DFT results

## ordered GaSb0.75As0.25 in I-42m
r2SCAN+rVV10 results
enthalpy of formation: -0.2 eV per atom

## CuSO3 in C2/m
r2SCAN+rVV10 results
mean atoms-in-molecules (AIM) charge on Cu: 1.19 e
mean atoms-in-molecules (AIM) charge on S: 2.65 e
mean atoms-in-molecules (AIM) charge on O: -1.28 e

## RbCu2CrS4 in Ama2
DFT-r2SCAN results
4p-projected electron count per Rb site in the occupied bands: 6.0
DOS-weighted average of E − EF over occupied Rb 4p states: -11.10 eV
3d-projected electron count per Cu site in the occupied bands: 9.6
DOS-weighted average of E − EF over occupied Cu 3d states: -2.69 eV
3d-projected electron count per Cr site in the occupied bands: 5.0
DOS-weighted average of E − EF over occupied Cr 3d states: -3.06 eV

## Ba2Ag5Al5 in Amm2
DFT-r2SCAN results
ħω_p (intraband, unscreened): 2.76 eV
lowest bare plasma energy over all polarisations: 2.61 eV
lowest bulk plasmon energy: 10.36 eV
plasmonic quality factor −ε1/ε2 at 633 nm: 0.12
solar absorptance of an opaque sample: 42 %
visible light transmittance of a 10 nm film: 22 %

## ordered Hf0.5Ti0.5I3 in C2/m
r2SCAN+U+rVV10 results
mean atoms-in-molecules (AIM) charge on Hf: 2.02 e
mean atoms-in-molecules (AIM) charge on Ti: 1.40 e
mean atoms-in-molecules (AIM) charge on I: -0.57 e

## CsKHgGeTe4 in C2/c
r2SCAN+rVV10 results
computed smallest direct gap: 0.94 eV

## rhombohedral LaAlO3 (10-14)/CuInS2 (110) junction
r2SCAN+rVV10 results
work of separation per unit area: 1.36 J/m^2
shortest nearest-neighbor distance across the interface: 2.18 Å
interface dipole: -1.01 eV

## ScHf3Ir12 in P4/mmm
DFT-r2SCAN results
bulk resistivity times mean free path along the axis where the product is largest: 9.85 ×10⁻¹⁶ Ω m²

## NiCr2O4 in Ima2
r2SCAN+U results
E above hull: 22 meV/atom
density ρ: 5.21 g/cm³
lab value: NiCr2O4 (spinel, Fd-3m): density 5.27 g/cm³

## Co6AlGe in P4/mmm, (112) surface
DFT-r2SCAN results
E_surf: 2.0 J/m^2

## Ta2Ru5B2As in P4/mbm
DFT-r2SCAN results
nearest-neighbour Ru–B distance: 2.18 Å
nearest-neighbour Ru–As distance: 2.55 Å
nearest-neighbour Ta–B distance: 2.63 Å

## FeF3 in P6_322, (10-10) face
r2SCAN+U results
E_surf: 0.6 J/m^2

## Cu3Au-type Pt3Sn
HISS+SOC results
lowest q = 0 optical phonon frequency ν_opt (minus sign if imaginary): 99.95 1/cm

## K4Bi2O5 in P-1
DFT-r2SCAN results
effective mass mn* for electrons 18° away from [111]: 1.1 mₑ
effective mass mn* for electrons 17° away from the a axis: 2.0 mₑ
effective mass mn* for electrons 14° away from [1−11]: 3.7 mₑ

## BaSr3Bi2O in I4mm, holes
r2SCAN+SOC results
remark: The undoped crystal's own electrons and holes change the coefficient by 10 μV/K or more up to 10¹⁹ per cm³ at 900 K, and the second set's often at heavier doping and lower temperature too. Those values hang on the gap, and on giving electrons and holes the same relaxation time. r2SCAN usually makes a gap too narrow. HSE06 gives these bands a gap of 0.68 eV
thermopower at 300 K for a doping level of 1e+18 cm⁻³: 373 μV K⁻¹
thermopower at 300 K for a doping level of 1e+19 cm⁻³: 188 μV K⁻¹
thermopower at 300 K for a doping level of 1e+20 cm⁻³: 46 μV K⁻¹

## La2CoIn in P4/mmm
DFT-r2SCAN results
local magnetic moment on La: -0.17 μB
local magnetic moment on Co: 1.67 μB
local magnetic moment on In: 0.04 μB

## FeIr8 in I4/mmm
r2SCAN+DMFT at 600 K with a fixed double counting results
share of the density of states projected onto magnetic ions at the poorer gap edge in dynamical mean-field theory (0 if there is no gap or a wide band sets it): 0.00 %

## NiGaF5 in Immm, cell parameters taken from ZnGaF5
DFT-PBEsol results
highest spin magnetic moment among all atomic sites: 1.724 μB

## SrCa2 in P-3m1
DFT-r2SCAN results
principal component of the electric field gradient at the strontium site: -1.56 ×10²¹ V/m²
asymmetry parameter of the electric field gradient at Sr: 0.00
magnitude of CQ(Sr): 11.5 MHz
highest pure quadrupole resonance frequency of strontium: 1.92 MHz
principal component of the electric field gradient at the calcium site: 0.24 ×10²¹ V/m²
asymmetry parameter of the electric field gradient at Ca: 0.00

## NaLiNpS3 in P21/m
DFT-r2SCAN results
E above hull: 33 meV/atom
cohesive energy: 4.34 eV per atom
density ρ: 4.59 g/cm³
formation energy with SOC: -1.678 eV per atom

## MgSnPAs in I2_12_12_1
rMS-RPBEl results
electron effective mass: 0.12 mₑ

## Sc4C2ON in I-4m2
DFT-r2SCAN results
interband part of Im ε(ω) at a photon energy of 0.5 eV: 21
interband part of Im ε(ω) at a photon energy of 0.75 eV: 16
interband part of Im ε(ω) at a photon energy of 1 eV: 10
interband part of Im ε(ω) at a photon energy of 1.25 eV: 8.7
interband part of Im ε(ω) at a photon energy of 1.5 eV: 7.5
interband part of Im ε(ω) at a photon energy of 2 eV: 6.5

## VSe2 in R-3m
r2SCAN+rVV10 results
absorption cross section per unit volume of a small sphere in water from 400 to 700 nm: 15 μm²/μm³
absorption cross section per unit volume of a small sphere in water from 700 to 1350 nm: 3.5 μm²/μm³

## Ir8Pt8BeSi7 in F-43m, (331) surface
DFT-r2SCAN results
E_surf: 2.2 J/m^2